Calculated properties

We ran r2SCAN on Co₂₄Ni₅ [I4̄3m, no. 217] and found that its shear modulus G is 60.7 GPa, its Young's modulus E is 166 GPa, its Poisson ratio is 0.37, its crystal density is 9.00 g/cc, its bulk modulus is 211 GPa and its universal anisotropic index is 0.85. We ran BEEF-vdW on AgAuNi₂ [Fm3̄m, no. 225] and found that its compression modulus is 128 GPa. When As₂Ge₆P₆Se₃ [P31m, no. 157] (carriers: electrons) is calculated with HSE06 with spin-orbit coupling where it matters, over all directions, the m_e* is 0.41 m₀. We ran r2SCAN on Ni at infinite dilution in chromium aluminum carbide MAX phase (remark: it replaces Al; with a chemical potential of -0.51 eV for the replaced atom) and found that its impurity solution energy relative to its pure element is 0.39 eV. When Al₇Ba₃Mg₂ [R3̄m, no. 166] is calculated with r2SCAN, the bulk resistivity times mean free path along the axis where the product is largest is 24.2 ×10⁻¹⁶ Ω m². We ran r2SCAN on YCo2Si4 [Pnma] and found that its volume-normalized absorption cross section of a small nanosphere in water (400–700 nm) is 9.8 μm²/μm³ and its volume-normalized absorption cross section of a small nanosphere in water (700–1350 nm) is 5.3 μm²/μm³. In experiments on AgGaS2 (I-42d), the Poisson's ratio is 0.37. When silver gallium sulfide [R3̄m, no. 166] is calculated with PBEsol, the elastic stiffness constant C33 is 272.9 GPa, the elastic stiffness constant C44 is 2.74 GPa and the Voigt-Reuss-Hill Poisson ratio ν_VRH is 0.392. When SrSb2O4 [C2/m] (at 300 K) is calculated with r2SCAN+rVV10, the 3rd-order/2nd-order force ratio in percent for thermal displacements with classical statistics is 16, the percentage contribution of four-phonon processes to the scattering of heat-carrying phonons is 7 and the tunnelling contribution as a percentage of thermal conductivity is 8. We ran r2SCAN with spin–orbit coupling on AgErS₂ [I4₁md, no. 109] and found that its intrinsic electrical conductivity divided by the relaxation time at 900 K is 0.0024 ×10¹⁸ per Ω m s. We ran r2SCAN on N₂OTiZr [C2/m, no. 12] and found that its ΔH_f is -2.26 eV atom⁻¹. When V_Bi in BiSb₃Te₆ [R3̄m, no. 166] is calculated with HSE06, the ε(0/-) − E_v is 0.00 eV, the E_c − ε(0/-) is 0.52 eV, the ε(-/2-) − E_v is 0.00 eV, the E_c − ε(-/2-) is 0.52 eV, the ε(2-/3-) − E_v is 0.00 eV and the E_c − ε(2-/3-) is 0.52 eV. We ran r2SCAN on Li3AmSb2 [P-3m1] and found that its mean atomic volume is 22.3 Å³ per atom. When AlGa₂Mn₃ [Cmmm, no. 65] is calculated with r2SCAN, the intraband plasma frequency is 3.54 eV, the RMS Fermi velocity is 4.36 ×10⁵ m/s, the ρλ is 18.6 ×10⁻¹⁶ Ω m², the ω_p,min is 2.84 eV, the largest intraband plasma frequency is 4.55 eV and the resistivity scaling figure of merit ρλ for the best axis is 11.6 ×10⁻¹⁶ Ω m². We ran r2SCAN on GePt₃Sr₂ [R3̄m, no. 166] and found that its calculated E_g^SOC is 0.00 eV. We ran r2SCAN on BiHfMg₁₄ [P6̄m2, no. 187] and found that its Mg–Hf nearest-neighbor distance is 3.10 angstrom, its d_NN(Mg–Mg) is 3.12 angstrom and its Mg–Bi nearest-neighbor distance is 3.19 angstrom. When Ti2Si [P63/mmc] is calculated with r2SCAN, the volume-normalized absorption cross section of a small nanosphere in water (400–700 nm) is 14 μm²/μm³ and the volume-normalized absorption cross section of a small nanosphere in water (700–1350 nm) is 4.5 μm²/μm³. We ran PET-OMat-S (machine-learned potential) on ordered TlKSe₀.₅S₀.₅ [P2₁/c, no. 14] (superlattice, 2/2 stacking) and found that its shear modulus (VRH average) is 7.01 GPa, its isotropic Young's modulus in the Voigt–Reuss–Hill (VRH) scheme is 17.80 GPa, its Voigt-Reuss-Hill Poisson ratio ν_VRH is 0.270, its polycrystalline P-wave velocity is 2.130 km/s, its polycrystalline shear wave velocity is 1.196 km/s and its Debye temperature (elastic) is 122.6 K. When Hᵢ in La₃O₆Rh [R3̄, no. 148] is calculated with the study of a defect (r2SCAN, against HSE06's band edges), the defect formation energy E_f (E_F at midgap, most favorable chemical potentials) is 1.18 eV. When Nb₃Sb [Pm3̄n, no. 223] (-1% [001] uniaxial strain) is calculated with PBEsol, the density of electronic states g(E) within roughly 0.2 eV on either side of the Fermi level is 0.574 states/eV per atom, the strain energy is 1.872 meV/atom and the axial stress under uniaxial loading (tensile positive) is -3.060 GPa. We ran PBE0+SOC on ordered Cd₀.₈Hg₀.₂Se₀.₄Te₀.₆ [R3m, no. 160] and found that its calculated band gap is 1.00 eV. We ran r2SCAN on S₂SnTa [P6₃/mmc, no. 194] and found that its average Bader volume of Sn is 27.5 Å^3, its average Bader volume of Ta is 13.1 Å^3 and its average Bader volume of S is 21.8 Å^3. We ran r2SCAN on YPd6Cu6 [Immm] and found that its stiffness matrix element C44 is 45.8 GPa, its stiffness matrix element C55 is 49.1 GPa and its stiffness matrix element C66 is 53.1 GPa. We ran PBEsol on the (100) SSiY₂ surface [I4₁/amd, no. 141] (11.2 Å slab) and found that its work function is 3.82 eV. We ran r2SCAN on Ga₇La₂Mg₁₂ [P3̄, no. 147] and found that its 4p-projected electron count per Ga site in the occupied bands is 3.4 and its band center ε_4p − E_F of occupied Ga states is -1.98 eV. When barium magnesium tungstate (111) [Fm3̄m] grown on cadmium diarsenide (110) [I4₁22] is calculated with r2SCAN+rVV10 with HSE06 band edges, the valence band lineup (Ba₂MgWO₆ measured from CdAs₂) is -1.92 eV and the conduction band lineup (Ba₂MgWO₆ measured from CdAs₂) is 1.46 eV. We ran r2SCAN on Mg₂O₈V₃ [C2/m, no. 12] and found that its mean atomic volume is 10.3 Å³ per atom. When InRu₃Zr₂ [P4/mmm, no. 123] is calculated with r2SCAN, the R at λ = 450 nm is 51 %, the R at λ = 550 nm is 50 %, the R at λ = 633 nm is 48 % and the R at λ = 650 nm is 48 %. When the (110) Ni₃Se₄Te₂ surface [C2/m, no. 12] (14.4 Å slab) is calculated with r2SCAN+rVV10, the density of electronic states g(E) within roughly 0.2 eV on either side of the Fermi level is 0.618 states/eV per atom. When MoNb₃ [Cmcm, no. 63] is calculated with BLYP, the density of electronic states g(E) within roughly 0.2 eV on either side of the Fermi level is 1.009 states/eV per atom. When Ag₂BaHfS₄ [I222, no. 23] is calculated with r2SCAN+rVV10 and r2SCAN, the maximum squared thickness-shear coupling factor is 2.8 %, the maximum effective transverse piezoelectric stress constant of a clamped thin film is 0.32 C m⁻² and the maximum piezoelectric energy-harvesting figure of merit (FOM) is 0.86 GPa. When AlFeTa [Imma, no. 74] is calculated with r2SCAN, the D(E_F) is 0.48 per eV per atom. When Hf2GaN [P63/mmc] is calculated with PBEsol, the compression modulus is 171 GPa.